PtSnF6 (R-3); r²SCAN+rVV10; net spin moment: 0.00 μB/atom
ZnNiCr4S8 (F-43m); DFT (r2SCAN); net spin moment: 0.71 μB/atom
perovskite KMgH3; HSE06+D3; net spin moment: 0.00 μB/atom
RbZnSb (P213); DFT (r2SCAN); net spin moment: 0.00 μB/atom
La5Re2N9 (I4/mmm); DFT (r2SCAN); net spin moment: 0.00 μB/atom
Ti(CN2)2 (Pbcn); r²SCAN+D4; net spin moment: 0.00 μB/atom
CsAg3TiS4 (P-43m); r²SCAN+rVV10; net spin moment: 0.00 μB/atom
Sr2Si5N8 (Pmn21); DFT (r2SCAN); net spin moment: 0.00 μB/atom
Ga4GeSiS2 (I-4); DFT (r2SCAN); net spin moment: 0.00 μB/atom
LuHfO3F (P21); hybrid DFT (HSE06); net spin moment: 0.00 μB/atom
Mn2TiTcO6 (R3); r²SCAN+U; net spin moment: 0.70 μB/atom
MnOCl2 (Immm); r²SCAN+U+rVV10; net spin moment: 0.00 μB/atom